Simulation summary

NbRu₂Au [P4/mmm] was studied in r2SCAN meta-GGA, where its density of electronic states at ε_F equals 0.53 per eV per atom.
Na₂PuSnTe₄ [P2/m] was studied in r2SCAN+rVV10, where its theoretical VBM–CBM gap equals 0.00 eV.
Cd₃Zn₃SSe₅ [Cm] was studied in r2SCAN meta-GGA, where its theoretical direct gap E_g,dir equals 1.436 eV.
Within r2SCAN meta-GGA, Sc₂NiCu [P4/mmm] is found to have a reflectivity (450 nm) of 34 %, a reflectivity (550 nm) of 33 %, a reflectivity (633 nm) of 37 % and a reflectivity (650 nm) of 39 %.